Calculated properties

At the HSE06 level, Si on Al's site in GaAlN2 (P3m1) shows a charge-state transition level (+/0) referenced to the VBM of 4.17 eV and a charge-state transition level (+/0) under the CBM of 0.04 eV.

At the HSE06 level, C_O in dithorium oxide phosphate (No. 64) (16g site at (0.17, 0.18, 0.42)) (remark: further charges may be stable) shows a charge-state transition level (4+/2+) referenced to the VBM of 1.75 eV, a charge-state transition level (4+/2+) under the CBM of 5.20 eV, a charge-state transition level (2+/+) referenced to the VBM of 2.83 eV, a charge-state transition level (2+/+) under the CBM of 4.12 eV, a charge-state transition level (+/0) referenced to the VBM of 3.35 eV and a charge-state transition level (+/0) under the CBM of 3.60 eV.

At the HSE06 level, Gd_Ca in grossite (calcium dialuminate) (remark: 4f levels left out) shows a charge-state transition level (+/0) referenced to the VBM of 5.73 eV and a charge-state transition level (+/0) under the CBM of 0.09 eV.

At the r²SCAN with HSE06 band edges level, Sn_In in In2SnO5 (No. 63) shows a charge-state transition level (+/0) referenced to the VBM of 2.89 eV and a charge-state transition level (+/0) under the CBM of 0.03 eV.

According to r²SCAN+rVV10 with HSE06 band edges, Fe_In in InAlSb2 (No. 122) has a charge-state transition level (0/-) referenced to the VBM of 0.51 eV, a charge-state transition level (0/-) under the CBM of 0.82 eV, a charge-state transition level (-/2-) referenced to the VBM of 1.33 eV and a charge-state transition level (-/2-) under the CBM of 0.00 eV.

At the r²SCAN with HSE06 band edges level, C on N's site in Mg2InSbN4 (Pmn21) (site 2a at 0 0.35 0.1) shows a charge-state transition level (0/-) referenced to the VBM of 1.83 eV and a charge-state transition level (0/-) under the CBM of 0.41 eV.

At the HSE06 level, F_O in Ba3Sc(CO3)F7 (No. 63) (8g site at (0.1, 0.59, 0.25)) (remark: further charges may be stable) shows a charge-state transition level (+/-) referenced to the VBM of 4.01 eV and a charge-state transition level (+/-) under the CBM of 3.13 eV.

According to HSE06, the V_N-C_Ga associate in gallium nitride (remark: C_Ga–v_N can rearrange into a lower defect) has a charge-state transition level (4+/2+) referenced to the VBM of 0.48 eV, a charge-state transition level (4+/2+) under the CBM of 2.72 eV, a charge-state transition level (2+/+) referenced to the VBM of 2.32 eV, a charge-state transition level (2+/+) under the CBM of 0.88 eV, a charge-state transition level (+/0) referenced to the VBM of 3.18 eV and a charge-state transition level (+/0) under the CBM of 0.02 eV.

At the HSE06 level, Al_Si in chalcopyrite BeSiAs2 (No. 122) shows a charge-state transition level (0/-) referenced to the VBM of 0.06 eV and a charge-state transition level (0/-) under the CBM of 1.60 eV.

At the HSE06 level, O vacancy in β′-MoO3 (P21/c) (site 4e at 0.21 0.05 0.5) (remark: further charges may be stable) shows a charge-state transition level (2+/+) referenced to the VBM of 2.68 eV and a charge-state transition level (2+/+) under the CBM of 0.15 eV.

According to HSE06, Mg_Sc in scandium(III) sulfide (No. 70) (16g site at (0.12, 0.12, 0.38)) has a charge-state transition level (0/-) referenced to the VBM of 0.02 eV and a charge-state transition level (0/-) under the CBM of 1.97 eV.

At the HSE06 level, Al_Ti in Bi6Ti3TeO18 (No. 1) (position 1a, x/a = 0.19, y/b = 0.05, z/c = 0.42) shows a charge-state transition level (+/-) referenced to the VBM of 0.76 eV and a charge-state transition level (+/-) under the CBM of 2.99 eV.

According to r²SCAN with HSE06 band edges, V_Se in AgCuCdSiSe4 (No. 82) has a charge-state transition level (2+/0) referenced to the VBM of 0.26 eV, a charge-state transition level (2+/0) under the CBM of 1.11 eV, a charge-state transition level (0/-) referenced to the VBM of 1.28 eV and a charge-state transition level (0/-) under the CBM of 0.09 eV.

According to HSE06, H_i in C-type yttrium oxide has a charge-state transition level (+/-) referenced to the VBM of 3.48 eV and a charge-state transition level (+/-) under the CBM of 2.17 eV.

According to DD-RSH-CAM, N on O's site in K3VO3S (P21/m) (site 2e at 0.69 0.25 0.52) has a charge-state transition level (0/-) referenced to the VBM of 3.00 eV and a charge-state transition level (0/-) under the CBM of 3.42 eV.

According to r2SCAN, the V_B-C_N associate in hexagonal boron nitride (remark: C_N–v_B can rearrange into a lower defect) has a charge-state transition level (-/2-) referenced to the VBM of 2.99 eV.

According to HSE06, F on S's site in InSbS3 (Pnma) (site 4c at 0.31 0.25 0.21) (remark: further charges may be stable) has a charge-state transition level (+/-) referenced to the VBM of 1.71 eV and a charge-state transition level (+/-) under the CBM of 0.43 eV.

According to HSE06, the Na_Mg-B_Mg associate in magnesium oxide has a charge-state transition level (+/0) referenced to the VBM of 0.33 eV, a charge-state transition level (+/0) under the CBM of 6.21 eV, a charge-state transition level (0/-) referenced to the VBM of 6.35 eV, a charge-state transition level (0/-) under the CBM of 0.20 eV, a charge-state transition level (-/2-) referenced to the VBM of 6.43 eV and a charge-state transition level (-/2-) under the CBM of 0.12 eV.

At the r²SCAN with HSE06 band edges level, Cl_O in gamma-yttrium disilicate (site multiplicity 4, Wyckoff letter e, coordinates 0.29 0.55 0.14) shows a charge-state transition level (+/-) referenced to the VBM of 5.20 eV and a charge-state transition level (+/-) under the CBM of 1.53 eV.

At the r²SCAN+rVV10 with HSE06 band edges level, Ba vacancy in Ba2OSe (Pmn21) (site 2a at 0 0.07 0) shows a charge-state transition level (2+/0) referenced to the VBM of 0.34 eV, a charge-state transition level (2+/0) under the CBM of 2.56 eV, a charge-state transition level (-/2-) referenced to the VBM of 0.98 eV and a charge-state transition level (-/2-) under the CBM of 1.92 eV.

According to HSE06, Nb on Ti's site in TiGeO4 (Cmmm) (remark: further charges may be stable) has a charge-state transition level (+/0) referenced to the VBM of 2.74 eV and a charge-state transition level (+/0) under the CBM of 0.15 eV.

At the DD-RSH-CAM level, Zr on La's site in SrLaAsSe (R3m) shows a charge-state transition level (+/0) referenced to the VBM of 1.45 eV and a charge-state transition level (+/0) under the CBM of 0.02 eV.

At the r²SCAN with HSE06 band edges level, V_Hf in Sr2Hf3O8 (No. 12) (4h position, fractional coordinates 0, 0.26, 0.5) shows a charge-state transition level (0/-) referenced to the VBM of 1.51 eV, a charge-state transition level (0/-) under the CBM of 4.44 eV, a charge-state transition level (-/2-) referenced to the VBM of 2.12 eV, a charge-state transition level (-/2-) under the CBM of 3.84 eV, a charge-state transition level (2-/4-) referenced to the VBM of 2.39 eV and a charge-state transition level (2-/4-) under the CBM of 3.56 eV.

At the r²SCAN with HSE06 band edges level, Nb_Hf in CuScHfSe4 (No. 74) shows a charge-state transition level (+/0) referenced to the VBM of 0.25 eV and a charge-state transition level (+/0) under the CBM of 0.33 eV.

At the HSE06 level, Al_Hf in Ca2HfO4 (No. 55) (remark: further charges may be stable) shows a charge-state transition level (+/-) referenced to the VBM of 0.92 eV and a charge-state transition level (+/-) under the CBM of 4.55 eV.

At the r²SCAN with HSE06 band edges level, Nb_Ga in indium gallium zinc oxide (No. 160) (remark: further charges may be stable) shows a charge-state transition level (2+/+) referenced to the VBM of 2.62 eV and a charge-state transition level (2+/+) under the CBM of 0.39 eV.

At the HSE06 level, N_O in indium vanadate (No. 63) (8g site at (0.24, 0.98, 0.25)) shows a charge-state transition level (+/0) referenced to the VBM of 0.84 eV, a charge-state transition level (+/0) under the CBM of 3.87 eV, a charge-state transition level (0/-) referenced to the VBM of 2.31 eV and a charge-state transition level (0/-) under the CBM of 2.40 eV.

According to r2SCAN, the Se_P-O_P associate in indium phosphide (remark: the host may rearrange around O_P–Se_P(0)) has a charge-state transition level (2+/0) referenced to the VBM of 0.63 eV.

According to r²SCAN with HSE06 band edges, Cr_Y in Y(SeO3)F (No. 11) has a charge-state transition level (2+/+) referenced to the VBM of 0.40 eV, a charge-state transition level (2+/+) under the CBM of 5.10 eV, a charge-state transition level (+/0) referenced to the VBM of 0.56 eV, a charge-state transition level (+/0) under the CBM of 4.94 eV, a charge-state transition level (0/-) referenced to the VBM of 3.84 eV and a charge-state transition level (0/-) under the CBM of 1.66 eV.

At the r²SCAN with HSE06 band edges level, N_O in LaTa3O9 (No. 62) (Wyckoff position 8d at (0.03, 0.03, 0.16)) shows a charge-state transition level (3+/2+) referenced to the VBM of 0.93 eV and a charge-state transition level (3+/2+) under the CBM of 3.37 eV.

At the HSE06 level, B_i in La20Al20O60 glass (at.%) (mean of the individual site values) (remark: this method failed its lab check; a learned potential made the glass) shows a charge-state transition level (3+/2+) referenced to the VBM of 4.23 eV, a charge-state transition level (3+/2+) under the CBM of 1.04 eV, a charge-state transition level (2+/+) referenced to the VBM of 3.52 eV, a charge-state transition level (2+/+) under the CBM of 1.75 eV, a charge-state transition level (3+/+) referenced to the VBM of 3.88 eV and a charge-state transition level (3+/+) under the CBM of 1.39 eV.

According to r²SCAN with HSE06 band edges, O_i in ilmenite-type magnesium metagermanate (remark: further charges may be stable) has a charge-state transition level (2+/+) referenced to the VBM of 0.62 eV, a charge-state transition level (2+/+) under the CBM of 5.31 eV, a charge-state transition level (+/0) referenced to the VBM of 1.63 eV, a charge-state transition level (+/0) under the CBM of 4.30 eV, a charge-state transition level (0/2-) referenced to the VBM of 4.28 eV and a charge-state transition level (0/2-) under the CBM of 1.65 eV.